## BiNiLa (F-43m, no. 216)
r2SCAN results
vibrational entropy (50 K): 20.4 J/(mol K)
vibrational entropy (100 K): 56.1 J/(mol K)
vibrational entropy (200 K): 102.9 J/(mol K)
vibrational entropy (298 K): 131.7 J/(mol K)
vibrational entropy (600 K): 183.6 J/(mol K)
vibrational entropy (1000 K): 221.7 J/(mol K)

## nickel disilicide (NiSi2) (C2/m, no. 12)
PBEsol+DMFT results
electronic heat capacity coefficient γ: 2.337 mJ/(mol K²)

## Sn2Ni2Ca (I4/mmm, no. 139)
r2SCAN results
energy above hull: 54 meV/atom
cohesive energy: 3.94 eV/atom
states at Fermi level: 0.60 per eV per atom
unenhanced Sommerfeld coefficient: 7.10 mJ/(mol K²)
density: 6.46 g/cm³
formation energy with spin-orbit coupling: -0.361 eV/atom

## Mo3P2 (Pnma, no. 62)
r2SCAN results
energy above hull: 43 meV/atom
cohesive energy: 5.26 eV/atom
states at Fermi level: 0.56 per eV per atom
unenhanced Sommerfeld coefficient: 6.60 mJ/(mol K²)
density: 8.12 g/cm³

## Ir19Ca5Si12 (P-62m, no. 189)
r2SCAN results
energy above hull: 0.0 meV/atom
cohesive energy: 6.50 eV/atom
states at Fermi level: 0.30 per eV per atom
unenhanced Sommerfeld coefficient: 25.6 mJ/(mol K²)
density: 12.42 g/cm³
formation energy with spin-orbit coupling: -0.865 eV/atom

## Re4Zr9P (P63/mmc, no. 194)
r2SCAN results
energy above hull: 20 meV/atom
cohesive energy: 6.51 eV/atom
states at Fermi level: 0.92 per eV per atom
unenhanced Sommerfeld coefficient: 30.2 mJ/(mol K²)
density: 9.51 g/cm³
formation energy with spin-orbit coupling: -0.451 eV/atom

## Al3RuFe2 (P4/mmm, no. 123)
PBEsol+DMFT results
electronic heat capacity coefficient γ: 43.428 mJ/(mol K²)

## Bi5Au6 (Cmmm, no. 65)
r2SCAN results
energy above hull: 52 meV/atom
cohesive energy: 2.86 eV/atom
states at Fermi level: 0.40 per eV per atom
unenhanced Sommerfeld coefficient: 10.3 mJ/(mol K²)
density: 13.93 g/cm³
formation energy with spin-orbit coupling: 0.093 eV/atom

## MgPbSSe (R3m)
PBEsol results
entropy at 298.15 K: 154.48 J/(mol K)

## ordered V2Te0.5Se0.5 (Imma, no. 74)
PBEsol+DMFT results
electronic heat capacity coefficient γ: 8.397 mJ/(mol K²)

## BiTi2Zr2Sb (I4mm, no. 107)
r2SCAN results
energy above hull: 5 meV/atom
cohesive energy: 4.81 eV/atom
states at Fermi level: 0.45 per eV per atom
unenhanced Sommerfeld coefficient: 6.36 mJ/(mol K²)
density: 7.92 g/cm³
formation energy with spin-orbit coupling: -0.529 eV/atom

## Ge3As6S (C2/m)
PET-MAD, harmonic, at constant volume, on a structure that the potential relaxed and DFT didn't results
harmonic heat capacity at 298 K by a learned potential: 233 J/(mol K)

## a-Se0.66As0.2Ge0.14
r²SCAN+rVV10 results
remark: a learned potential made the glass
vibrational entropy at 300 K: 4.96 k_B per atom
zero-point energy: 27.4 meV/atom

## BaZn5Ga7 (Imm2)
r2SCAN results
energy above hull: 129 meV/atom
cohesive energy: 2.34 eV/atom
states at Fermi level: 0.31 per eV per atom
unenhanced Sommerfeld coefficient: 9.5 mJ/(mol K²)
density: 6.67 g/cm³

## PaSe5 (Cmcm, no. 63)
r²SCAN+rVV10 results
energy above hull: 115 meV/atom
cohesive energy: 4.18 eV/atom
states at Fermi level: 0.10 per eV per atom
unenhanced Sommerfeld coefficient: 1.50 mJ/(mol K²)
density: 5.74 g/cm³
formation energy with spin-orbit coupling: -0.801 eV/atom

## SrMg5Ga2 (Immm)
r2SCAN results
energy above hull: 0.0 meV/atom
cohesive energy: 2.25 eV/atom
states at Fermi level: 0.38 per eV per atom
unenhanced Sommerfeld coefficient: 7.04 mJ/(mol K²)
density: 3.01 g/cm³

## TaCoNiGa (P42/mmc)
PBEsol+DMFT results
electronic heat capacity coefficient γ: 11.664 mJ/(mol K²)

## Ga4CuNi3La2 (P-4m2, no. 115)
r2SCAN results
energy above hull: 20 meV/atom
cohesive energy: 4.24 eV/atom
states at Fermi level: 0.73 per eV per atom
unenhanced Sommerfeld coefficient: 17.2 mJ/(mol K²)
density: 7.52 g/cm³

## Ca2Pt3Si5 (Ibam)
r2SCAN results
energy above hull: 0.0 meV/atom
cohesive energy: 5.34 eV/atom
states at Fermi level: 0.27 per eV per atom
unenhanced Sommerfeld coefficient: 6.4 mJ/(mol K²)
density: 7.78 g/cm³
formation energy with spin-orbit coupling: -0.874 eV/atom

## AlCrZr (Imma, no. 74)
r2SCAN results
energy above hull: 60 meV/atom
cohesive energy: 4.56 eV/atom
states at Fermi level: 0.58 per eV per atom
unenhanced Sommerfeld coefficient: 4.11 mJ/(mol K²)
density: 5.34 g/cm³

## IrCuF6 (P-1, no. 2)
r2SCAN results
vibrational entropy (50 K): 16.8 J/(mol K)
vibrational entropy (100 K): 54.4 J/(mol K)
vibrational entropy (200 K): 129.6 J/(mol K)
vibrational entropy (298 K): 189.6 J/(mol K)
vibrational entropy (600 K): 315.2 J/(mol K)
vibrational entropy (1000 K): 413.6 J/(mol K)

## CuRh3 (I4/mmm, no. 139)
r2SCAN results
energy above hull: 30 meV/atom
cohesive energy: 5.02 eV/atom
states at Fermi level: 1.13 per eV per atom
unenhanced Sommerfeld coefficient: 10.68 mJ/(mol K²)
density: 11.67 g/cm³

## Co23Zr6 (Fm-3m, no. 225)
r2SCAN results
energy above hull: 0.0 meV/atom
cohesive energy: 5.12 eV/atom
states at Fermi level: 0.68 per eV per atom
unenhanced Sommerfeld coefficient: 46.1 mJ/(mol K²)
density: 8.35 g/cm³

## NiFeZrSc (P4mm, no. 99)
r2SCAN results
energy above hull: 117 meV/atom
cohesive energy: 4.97 eV/atom
states at Fermi level: 0.56 per eV per atom
unenhanced Sommerfeld coefficient: 5.28 mJ/(mol K²)
density: 6.49 g/cm³

## AuGeSiP3 (Cm, no. 8)
r2SCAN results
vibrational entropy (50 K): 22.8 J/(mol K)
vibrational entropy (100 K): 56.4 J/(mol K)
vibrational entropy (200 K): 118.8 J/(mol K)
vibrational entropy (298 K): 166.8 J/(mol K)
vibrational entropy (600 K): 263.4 J/(mol K)
vibrational entropy (1000 K): 337.8 J/(mol K)

## filled skutterudite Fe4NdP12
r2SCAN results
energy above hull: 15 meV/atom
states at Fermi level: 0.37 per eV per atom
unenhanced Sommerfeld coefficient: 15.0 mJ/(mol K²)
density: 5.20 g/cm³

## V2TiC2 (R-3m, no. 166)
r2SCAN results
energy above hull: 8 meV/atom
cohesive energy: 6.59 eV/atom
states at Fermi level: 0.29 per eV per atom
unenhanced Sommerfeld coefficient: 3.45 mJ/(mol K²)
density: 5.46 g/cm³

## Bi4As2S3 (P-3m1)
PET-MAD, harmonic, on a structure that the potential relaxed and DFT didn't results
ratio of the lowest phonon gap's upper edge to its lower (1 if there is no gap) by a learned potential: 1
zero-point energy by a learned potential: 23.0 meV per atom
vibrational entropy at 298 K by a learned potential: 387.0 J/(mol K)

## Co3NiSi4 (R3, no. 146)
r2SCAN results
lowest optical phonon at the zone centre (negative if imaginary): 193.1 cm⁻¹
mean linear thermal expansion coefficient at 300 K: 8.838 10⁻⁶/K
thermal expansion coefficient across the c axis at 300 K: 8.742 10⁻⁶/K
thermal expansion coefficient along the c axis at 300 K: 9.029 10⁻⁶/K
mean Grüneisen parameter at 300 K: 1.889
heat capacity at constant pressure at 300 K: 174.56 J/(mol K)

## SnRu2La5 (I4/mcm, no. 140)
r2SCAN results
energy above hull: 30 meV/atom
cohesive energy: 4.92 eV/atom
states at Fermi level: 1.06 per eV per atom
unenhanced Sommerfeld coefficient: 20.08 mJ/(mol K²)
density: 7.30 g/cm³
formation energy with spin-orbit coupling: -0.485 eV/atom

## AlZr6Te2 (P-62m, no. 189)
r2SCAN results
energy above hull: 5 meV/atom
cohesive energy: 5.33 eV/atom
states at Fermi level: 0.76 per eV per atom
unenhanced Sommerfeld coefficient: 16.11 mJ/(mol K²)
density: 6.92 g/cm³
formation energy with spin-orbit coupling: -0.630 eV/atom

## γ-iron disilicide (FeSi2), +1% biaxial strain in the (111) plane
PBEsol+DMFT results
electronic heat capacity coefficient γ: 9.399 mJ/(mol K²)